Simulation summary

Formula & Symmetry & Functional & Bulk modulus [GPa] \\
\hline
Mg5PdAl & P4/mmm & PBEsol & 54 \\
Pd$_{2}$Pt$_{5}$Zn & I4/mmm & r2SCAN & 231 \\
Y$_{3}$Fe$_{2}$Ge$_{4}$ & C2/m & r2SCAN & 90 \\
Ni$_{3}$Pt & P4/mmm & r2SCAN & 223 \\